First-principles data

V3Pd2 (space group I4/mmm) by DFT (PBEsol) -> atomic volume 14 Å3/atom
La8Cu3O16 (space group P-1) by r2SCAN meta-GGA -> atomic volume 14 Å3/atom
LiNbIrIn (space group F-43m) by DFT-LDA -> atomic volume 15 Å3/atom
NdMgGa2 (space group I4_1/amd) by r2SCAN meta-GGA -> atomic volume 22 Å3/atom
ordered AlP0.8Sb0.2 (space group R3m) by PET-OMat-S (machine-learned potential) -> atomic volume 22 Å3/atom
MnPd3Sn (space group C2/c) by r2SCAN meta-GGA -> atomic volume 16 Å3/atom
ordered PtS1.75Te0.25 (space group R3m) by r2SCAN meta-GGA -> atomic volume 22 Å3/atom
Cd4Be3Si3O12S (space group P-43n) by r2SCAN meta-GGA -> atomic volume 13 Å3/atom
ordered Cs0.5Na0.5InSi (space group P4mm) by HSE06 hybrid DFT -> atomic volume 31 Å3/atom
anti-bixbyite Mg3N2 by r²SCAN+rVV10 -> atomic volume 12 Å3/atom
Ag2HgGeO4 (space group Ama2) by r2SCAN meta-GGA -> atomic volume 15 Å3/atom
InGaSTe (space group Ima2), at 3 GPa by PET-OMat-S (machine-learned potential) -> atomic volume 25 Å3/atom